Computed values

We ran DFT (LDA) on zinc-blende mercury monoxide and found that its E − E_rocksalt is 33.18 meV/atom.